Computed values

Co$_2$NiPt (P4$_2$/mmc) | r2SCAN | formation energy with respect to competing phases: 9 meV per atom | DOS(E$_F$): 0.70 per eV per atom
Sc$_2$Hf$_3$Ti$_7$N$_{12}$ (P$\bar{3}$m1) | r2SCAN | formation energy with respect to competing phases: 46 meV per atom | E$_{coh}$: 6.84 eV/atom | DOS(E$_F$): 0.37 per eV per atom
KSn$_2$IrS$_6$ (C2/m) | r2SCAN | formation energy with respect to competing phases: 8 meV per atom
CsAlSiS4 (C2) | r²SCAN+rVV10 | formation energy with respect to competing phases: 29 meV per atom
LiGeSbO$_4$ (P1) | r²SCAN+U | formation energy with respect to competing phases: 30 meV per atom
cobalt phosphosulphide (Pmn2$_1$) | r2SCAN | formation energy with respect to competing phases: -97 meV per atom
Hf$_5$CoIn$_3$ (I4mm) | r2SCAN | formation energy with respect to competing phases: 26 meV per atom | DOS(E$_F$): 0.60 per eV per atom
La$_4$Ag$_6$O$_4$Se$_5$ (I4/mmm) | r2SCAN | formation energy with respect to competing phases: 11 meV per atom
HfPd$_2$Zn (I4/mmm) | r2SCAN | formation energy with respect to competing phases: -1 meV per atom | DOS(E$_F$): 0.27 per eV per atom
CrMn$_2$FeP$_4$ (Cc) | r2SCAN | formation energy with respect to competing phases: 32 meV per atom | DOS(E$_F$): 0.27 per eV per atom
KNa$_2$Bi (Fm$\bar{3}$m) | r²SCAN+rVV10 | formation energy with respect to competing phases: -19 meV per atom
potassium metaarsenite (Ibam) | r2SCAN | formation energy with respect to competing phases: 37 meV per atom
Li$_2$MoAgB$_4$ (P$\bar{6}$m2) | r²SCAN+rVV10 | formation energy with respect to competing phases: 16 meV per atom | DOS(E$_F$): 0.24 per eV per atom
HfNI (Pmmn) | r²SCAN+D4 | formation energy with respect to competing phases: -123 meV per atom
Li$_3$RhSi (R3m) | r²SCAN+rVV10 | formation energy with respect to competing phases: 28 meV per atom | DOS(E$_F$): 0.33 per eV per atom
Na$_6$(C$_2$)(CN$_2$)$_2$ (C2/m) | r2SCAN | formation energy with respect to competing phases: 44 meV per atom
GaAl (I4/mmm) | r2SCAN | formation energy with respect to competing phases: 48 meV per atom | DOS(E$_F$): 0.33 per eV per atom
Sc$_5$Zr$_3$In$_4$N$_4$ (P3m1) | r2SCAN | formation energy with respect to competing phases: 23 meV per atom | DOS(E$_F$): 0.34 per eV per atom
(C4H8S2)(Br2) (P-1) | r²SCAN+D4 | formation energy with respect to competing phases: 70 meV per atom
ReNF5 (P-1) | r²SCAN+rVV10 | formation energy with respect to competing phases: -3 meV per atom
CaNi$_2$Si$_2$ (I4/mmm) | r2SCAN | formation energy with respect to competing phases: 146 meV per atom | E$_{coh}$: 4.65 eV/atom | DOS(E$_F$): 0.46 per eV per atom
K4Te2(CO3) (P-3m1) | r2SCAN | formation energy with respect to competing phases: 11 meV per atom
CsPb$_2$F$_5$ (I4/mmm) | r²SCAN+rVV10 | formation energy with respect to competing phases: 15 meV per atom
Na3ZrCl6F (P63mc) | r2SCAN | formation energy with respect to competing phases: 94 meV per atom
Li3Cr3Te4I4 (R3m) | r2SCAN | formation energy with respect to competing phases: 130 meV per atom
Cs$_4$Cd$_3$ (P6$_3$/m) | r2SCAN | formation energy with respect to competing phases: 24 meV per atom | DOS(E$_F$): 0.77 per eV per atom
thorium nitride fluoride (P4/nmm) | HSE06 | formation energy with respect to competing phases: -129 meV per atom
NbOCl3·H2O (P21/m) | r2SCAN | formation energy with respect to competing phases: -14 meV per atom
Lu$_4$O$_5$S (C2/c) | r2SCAN | formation energy with respect to competing phases: 102 meV per atom
MgNb2Ni3Sn3 (I-4m2) | r2SCAN | formation energy with respect to competing phases: -41 meV per atom | DOS(E$_F$): 0.06 per eV per atom
NbTeSe (Pmmn) | r²SCAN+D4 | formation energy with respect to competing phases: 10 meV per atom | DOS(E$_F$): 0.59 per eV per atom
Tc$_4$H$_3$ (Fd$\bar{3}$m) | r2SCAN | formation energy with respect to competing phases: 157 meV per atom | DOS(E$_F$): 0.65 per eV per atom